Within r2SCAN meta-GGA, TiNb<sub>14</sub>Pt (Cmmm, No. 65) is found to have a hull distance of 39 meV per atom, a cohesive energy E<sub>c</sub> of 6.38 eV/atom, a density of states at the Fermi energy of 1.11 per eV per atom, an unenhanced Sommerfeld coefficient γ of 41.9 mJ/(mol K²), a D<sub>calc</sub> of 9.06 g/cm³ and a ΔE<sub>f</sub> with SOC of -0.107 eV/atom.

Within r2SCAN meta-GGA, La<sub>2</sub>ScS<sub>3</sub> (P-3m1, No. 164) is found to have a hull distance of 46 meV per atom, a cohesive energy E<sub>c</sub> of 5.74 eV/atom, a density of states at the Fermi energy of 0.54 per eV per atom, an unenhanced Sommerfeld coefficient γ of 7.56 mJ/(mol K²) and a D<sub>calc</sub> of 5.10 g/cm³.

UPSe (P4/nmm) was studied in r2SCAN meta-GGA, where its hull distance equals 0.0 meV per atom, its cohesive energy E<sub>c</sub> equals 5.10 eV/atom, its density of states at the Fermi energy equals 0.63 per eV per atom, its unenhanced Sommerfeld coefficient γ equals 4.44 mJ/(mol K²), its D<sub>calc</sub> equals 8.85 g/cm³ and its ΔE<sub>f</sub> with SOC equals -1.304 eV/atom.

Y2TiIr3Ge4 (P-4m2) was studied in r2SCAN meta-GGA, where its hull distance equals 88 meV per atom, its cohesive energy E<sub>c</sub> equals 5.79 eV/atom, its density of states at the Fermi energy equals 0.58 per eV per atom, its unenhanced Sommerfeld coefficient γ equals 13.7 mJ/(mol K²), its D<sub>calc</sub> equals 10.03 g/cm³ and its ΔE<sub>f</sub> with SOC equals -0.800 eV/atom.

Within r2SCAN+rVV10, Ba<sub>2</sub>Sn<sub>2</sub>S<sub>5</sub> (C2/m, No. 12) is found to have a hull distance of 115 meV per atom, a cohesive energy E<sub>c</sub> of 4.31 eV/atom, a density of states at the Fermi energy of 0.05 per eV per atom, an unenhanced Sommerfeld coefficient γ of 0.99 mJ/(mol K²), a D<sub>calc</sub> of 4.40 g/cm³ and a ΔE<sub>f</sub> with SOC of -1.328 eV/atom.

Pd<sub>2</sub>AgZn<sub>5</sub> (I4/mmm, No. 139) was studied in r2SCAN meta-GGA, where its hull distance equals 60 meV per atom, its cohesive energy E<sub>c</sub> equals 2.60 eV/atom, its density of states at the Fermi energy equals 0.27 per eV per atom, its unenhanced Sommerfeld coefficient γ equals 5.12 mJ/(mol K²) and its D<sub>calc</sub> equals 9.32 g/cm³.

Within r2SCAN meta-GGA, Ti<sub>3</sub>Ni<sub>4</sub>Ga (P4/mmm, No. 123) is found to have a hull distance of 85 meV per atom, a cohesive energy E<sub>c</sub> of 4.84 eV/atom, a density of states at the Fermi energy of 0.97 per eV per atom, an unenhanced Sommerfeld coefficient γ of 18.32 mJ/(mol K²) and a D<sub>calc</sub> of 7.17 g/cm³.

Within r2SCAN meta-GGA, ScMn4Ga8 (I4/mmm) is found to have a hull distance of 58 meV per atom, a cohesive energy E<sub>c</sub> of 3.30 eV/atom, a density of states at the Fermi energy of 0.46 per eV per atom, an unenhanced Sommerfeld coefficient γ of 14.0 mJ/(mol K²) and a D<sub>calc</sub> of 6.95 g/cm³.

Within r2SCAN meta-GGA, CmPdCuSi2 (I-4m2) is found to have a hull distance of 0.0 meV per atom, a cohesive energy E<sub>c</sub> of 4.96 eV/atom, a density of states at the Fermi energy of 0.33 per eV per atom, an unenhanced Sommerfeld coefficient γ of 0.93 ×10⁻⁴ k_B/K per atom, a D<sub>calc</sub> of 9.42 g/cm³ and a net magnetisation of 0.00 μB per formula unit.

Within r2SCAN+U+rVV10, MnScBr<sub>6</sub> (C2/m, No. 12) is found to have a hull distance of 102 meV per atom, a density of states at the Fermi energy of 0.31 per eV per atom, an unenhanced Sommerfeld coefficient γ of 5.76 mJ/(mol K²) and a D<sub>calc</sub> of 4.28 g/cm³.

Within r2SCAN+rVV10, Na<sub>2</sub>PuCuSb<sub>2</sub> (Pmc2<sub>1</sub>, No. 26) is found to have a hull distance of 56 meV per atom, a cohesive energy E<sub>c</sub> of 3.19 eV/atom, a density of states at the Fermi energy of 0.16 per eV per atom, an unenhanced Sommerfeld coefficient γ of 2.22 mJ/(mol K²), a D<sub>calc</sub> of 6.63 g/cm³ and a ΔE<sub>f</sub> with SOC of -0.566 eV/atom.

Within r2SCAN+rVV10, Ba2RhZn (R3m) is found to have a hull distance of 0.0 meV per atom, a cohesive energy E<sub>c</sub> of 3.31 eV/atom, a density of states at the Fermi energy of 0.74 per eV per atom, an unenhanced Sommerfeld coefficient γ of 6.96 mJ/(mol K²) and a D<sub>calc</sub> of 5.19 g/cm³.

La4IrPSe2 (P2/m) was studied in r2SCAN+rVV10, where its hull distance equals 48 meV per atom, its cohesive energy E<sub>c</sub> equals 5.96 eV/atom, its density of states at the Fermi energy equals 0.77 per eV per atom, its unenhanced Sommerfeld coefficient γ equals 14.48 mJ/(mol K²), its D<sub>calc</sub> equals 6.96 g/cm³ and its ΔE<sub>f</sub> with SOC equals -1.771 eV/atom.

Tb<sub>4</sub>SiBr<sub>6</sub> (Pbam, No. 55) was studied in r2SCAN+rVV10, where its hull distance equals 0.0 meV per atom, its density of states at the Fermi energy equals 0.29 per eV per atom, its unenhanced Sommerfeld coefficient γ equals 7.6 mJ/(mol K²) and its D<sub>calc</sub> equals 5.18 g/cm³.

Within r2SCAN+rVV10, Nb<sub>2</sub>Se (P4/nmm, No. 129) is found to have a hull distance of 7 meV per atom, a cohesive energy E<sub>c</sub> of 6.04 eV/atom, a density of states at the Fermi energy of 0.61 per eV per atom, an unenhanced Sommerfeld coefficient γ of 4.32 mJ/(mol K²) and a D<sub>calc</sub> of 7.71 g/cm³.

LaFeB (P4/nmm, No. 129) was studied in r2SCAN+rVV10, where its hull distance equals 42 meV per atom, its cohesive energy E<sub>c</sub> equals 5.38 eV/atom, its density of states at the Fermi energy equals 0.33 per eV per atom, its unenhanced Sommerfeld coefficient γ equals 2.31 mJ/(mol K²) and its D<sub>calc</sub> equals 6.23 g/cm³.

Within r2SCAN meta-GGA, HfAgAu<sub>2</sub> (Pmmn, No. 59) is found to have a hull distance of 52 meV per atom, a cohesive energy E<sub>c</sub> of 4.41 eV/atom, a density of states at the Fermi energy of 0.41 per eV per atom, an unenhanced Sommerfeld coefficient γ of 3.84 mJ/(mol K²), a D<sub>calc</sub> of 15.72 g/cm³ and a ΔE<sub>f</sub> with SOC of -0.416 eV/atom.

Within r2SCAN meta-GGA, Ni8Rh6Zn (P-1) is found to have a hull distance of 35 meV per atom, a cohesive energy E<sub>c</sub> of 4.78 eV/atom, a density of states at the Fermi energy of 0.97 per eV per atom, an unenhanced Sommerfeld coefficient γ of 34.4 mJ/(mol K²) and a D<sub>calc</sub> of 10.45 g/cm³.

Within r2SCAN meta-GGA, CaHfTiPt2 (I-4m2) is found to have a hull distance of 75 meV per atom, a cohesive energy E<sub>c</sub> of 5.80 eV/atom, a density of states at the Fermi energy of 0.46 per eV per atom, an unenhanced Sommerfeld coefficient γ of 5.45 mJ/(mol K²), a D<sub>calc</sub> of 10.18 g/cm³ and a ΔE<sub>f</sub> with SOC of -0.904 eV/atom.

La<sub>5</sub>Bi<sub>3</sub> (P6<sub>3</sub>/mcm, No. 193) was studied in r2SCAN+rVV10, where its hull distance equals 12 meV per atom, its cohesive energy E<sub>c</sub> equals 4.61 eV/atom, its density of states at the Fermi energy equals 0.72 per eV per atom, its unenhanced Sommerfeld coefficient γ equals 13.68 mJ/(mol K²), its D<sub>calc</sub> equals 8.06 g/cm³ and its ΔE<sub>f</sub> with SOC equals -0.991 eV/atom.

Y<sub>2</sub>Pd<sub>6</sub>P<sub>3</sub> (P-62m, No. 189) was studied in r2SCAN meta-GGA, where its hull distance equals 27 meV per atom, its cohesive energy E<sub>c</sub> equals 4.88 eV/atom, its density of states at the Fermi energy equals 0.40 per eV per atom, its unenhanced Sommerfeld coefficient γ equals 10.4 mJ/(mol K²) and its D<sub>calc</sub> equals 8.05 g/cm³.

Cs5RbAu2O (I4mm) was studied in r2SCAN meta-GGA, where its hull distance equals 67 meV per atom, its cohesive energy E<sub>c</sub> equals 2.03 eV/atom, its density of states at the Fermi energy equals 0.73 per eV per atom, its unenhanced Sommerfeld coefficient γ equals 15.39 mJ/(mol K²), its D<sub>calc</sub> equals 5.00 g/cm³ and its ΔE<sub>f</sub> with SOC equals -0.479 eV/atom.

Within r2SCAN meta-GGA, Y<sub>3</sub>Ni<sub>8</sub>Zn (R3m, No. 160) is found to have a hull distance of 22 meV per atom, a cohesive energy E<sub>c</sub> of 4.61 eV/atom, a density of states at the Fermi energy of 0.62 per eV per atom, an unenhanced Sommerfeld coefficient γ of 17.5 mJ/(mol K²) and a D<sub>calc</sub> of 7.78 g/cm³.

Ta<sub>2</sub>Co (I4/mcm, No. 140) was studied in r2SCAN meta-GGA, where its hull distance equals 0.0 meV per atom, its cohesive energy E<sub>c</sub> equals 7.06 eV/atom, its density of states at the Fermi energy equals 0.80 per eV per atom, its unenhanced Sommerfeld coefficient γ equals 5.64 mJ/(mol K²), its D<sub>calc</sub> equals 15.23 g/cm³ and its ΔE<sub>f</sub> with SOC equals -0.194 eV/atom.